Computed values

FeNi₂Te₄ (iron nickel telluride) in C2/m, +3% equibiaxial strain in (001), other strain components zero | r2SCAN meta-GGA | lowest optical phonon at the zone centre (negative if imaginary) 60.46 cm⁻¹
Sc-Rh-Cu-Au compound ScRhCuAu in Pmmm | DFT (PBEsol) | lowest optical phonon at the zone centre (negative if imaginary) 126.7 cm⁻¹ | electron-phonon coupling constant λ 0.067 | electrons' mean free path at 300 K 48.65 nm
La₂Rh₃Ge (lanthanum rhodium germanide) in R3̄m, -4.5% equibiaxial strain in (0001), other strain components zero | PET-OMat-S (machine-learned potential) | lowest optical phonon at the zone centre (negative if imaginary) 79.80 cm⁻¹
CuSnSb₂ (copper tin antimonide) in Cmmm | HISS | lowest optical phonon at the zone centre (negative if imaginary) 53.72 cm⁻¹